Calculated properties

At the r²SCAN+rVV10 level, C16H13NO2 (P-1) shows an E above hull of 228 meV/atom, a cohesive energy per atom of 5.21 eV atom⁻¹ and a ρ_calc of 1.45 g/cc.

According to r2SCAN, MgZr(BO3)2 (#148) has an E above hull of 16 meV/atom, a cohesive energy per atom of 6.72 eV atom⁻¹ and a ρ_calc of 3.91 g/cc.

According to r2SCAN, Ra2HgSn (#225) has an E above hull of 0.0 meV/atom, a cohesive energy per atom of 2.30 eV atom⁻¹, a ρ_calc of 7.84 g/cc and a formation energy E_f calculated with spin–orbit coupling (SOC) of -0.646 eV atom⁻¹.

According to r²SCAN+rVV10, C16H14AuI3N2S4 (P21/m) has an E above hull of 180 meV/atom, a cohesive energy per atom of 4.68 eV atom⁻¹, a ρ_calc of 2.84 g/cc and a formation energy E_f calculated with spin–orbit coupling (SOC) of -0.022 eV atom⁻¹.

According to r²SCAN+U, MgFeAl6Si2O12(BO3)2 (Pmc21) has an E above hull of 0.0 meV/atom and a ρ_calc of 3.07 g/cc.

According to r²SCAN+rVV10, RaGa2Br8 (#12) has an E above hull of 0.0 meV/atom, a cohesive energy per atom of 3.14 eV atom⁻¹, a ρ_calc of 4.41 g/cc and a formation energy E_f calculated with spin–orbit coupling (SOC) of -1.351 eV atom⁻¹.

According to r2SCAN, Na2TiO2S (C2/c) has an E above hull of 25 meV/atom, a cohesive energy per atom of 4.87 eV atom⁻¹ and a ρ_calc of 2.56 g/cc.

According to r2SCAN, Ag6AmF12 (P-1) has an E above hull of 29 meV/atom, a cohesive energy per atom of 3.41 eV atom⁻¹, a ρ_calc of 6.18 g/cc and a formation energy E_f calculated with spin–orbit coupling (SOC) of -1.843 eV atom⁻¹.

At the r²SCAN+rVV10 level, Rb3ScS3 (#12) shows an E above hull of 0.0 meV/atom, a cohesive energy per atom of 3.97 eV atom⁻¹ and a ρ_calc of 2.83 g/cc.

According to r2SCAN, Pb2O3 (#167) has an E above hull of 77 meV/atom, a cohesive energy per atom of 3.86 eV atom⁻¹, a ρ_calc of 10.21 g/cc and a formation energy E_f calculated with spin–orbit coupling (SOC) of -0.912 eV atom⁻¹. In the lab, Pb2O3 (P21/c) shows a formation enthalpy of -491.7 kJ/mol (298 K). In the lab, Pb2O3 (monoclinic, P21/c) shows a density of 10.05 g/cm³.

At the r2SCAN level, Mg2TiO4 (C2) shows an E above hull of 10 meV/atom, a cohesive energy per atom of 5.94 eV atom⁻¹ and a ρ_calc of 3.55 g/cc. In the lab, Mg2TiO4 (spinel, Fd-3m) shows a density of 3.53 g/cm³ (X-ray density).

At the r2SCAN level, Rb3La(PO4)2 (#164) shows an E above hull of 42 meV/atom, a cohesive energy per atom of 5.31 eV atom⁻¹ and a ρ_calc of 4.00 g/cc.

At the r²SCAN+U level, CsCeCl4 (#63) shows an E above hull of 53 meV/atom and a ρ_calc of 2.92 g/cc.

At the r²SCAN+rVV10 level, Na2Ag2PaTe4 (#12) shows an E above hull of 7 meV/atom, a cohesive energy per atom of 3.63 eV atom⁻¹, a ρ_calc of 6.42 g/cc and a formation energy E_f calculated with spin–orbit coupling (SOC) of -0.794 eV atom⁻¹.

According to r²SCAN+rVV10, C10H6F4O4 (#14) has an E above hull of 318 meV/atom, a cohesive energy per atom of 5.07 eV atom⁻¹ and a ρ_calc of 1.87 g/cc.

At the r²SCAN+rVV10 level, C15H18N2O4 (#2) shows an E above hull of 263 meV/atom, a cohesive energy per atom of 4.76 eV atom⁻¹ and a ρ_calc of 1.40 g/cc.

At the r²SCAN+rVV10 level, NaYMgCl6 (#163) shows an E above hull of 1 meV/atom, a cohesive energy per atom of 4.11 eV atom⁻¹ and a ρ_calc of 2.57 g/cc.

According to r2SCAN, KCuUS3 (Cmcm) has an E above hull of 0.0 meV/atom, a cohesive energy per atom of 4.68 eV atom⁻¹, a ρ_calc of 5.04 g/cc and a formation energy E_f calculated with spin–orbit coupling (SOC) of -1.506 eV atom⁻¹.

According to r²SCAN+rVV10, C13H12O6 (P21) has an E above hull of 266 meV/atom, a cohesive energy per atom of 5.04 eV atom⁻¹ and a ρ_calc of 1.60 g/cc.

At the r²SCAN+rVV10 level, Eu2I3Br (P3m1) shows an E above hull of 40 meV/atom, a cohesive energy per atom of 3.72 eV atom⁻¹, a ρ_calc of 5.13 g/cc and a formation energy E_f calculated with spin–orbit coupling (SOC) of -1.931 eV atom⁻¹.

According to r2SCAN, Na2Nb4O7(SeO3)4 (#2) has an E above hull of 0.0 meV/atom, a cohesive energy per atom of 5.17 eV atom⁻¹ and a ρ_calc of 4.11 g/cc.

According to r²SCAN+rVV10, Ba2SeI2 (#166) has an E above hull of 81 meV/atom, a cohesive energy per atom of 4.15 eV atom⁻¹, a ρ_calc of 4.56 g/cc and a formation energy E_f calculated with spin–orbit coupling (SOC) of -2.124 eV atom⁻¹.

According to r²SCAN+rVV10, C10H13N3O7 (#4) has an E above hull of 411 meV/atom, a cohesive energy per atom of 4.59 eV atom⁻¹ and a ρ_calc of 1.50 g/cc.

According to r²SCAN+rVV10, C23H40N2O5 (#1) has an E above hull of 114 meV/atom, a cohesive energy per atom of 4.48 eV atom⁻¹ and a ρ_calc of 1.18 g/cc.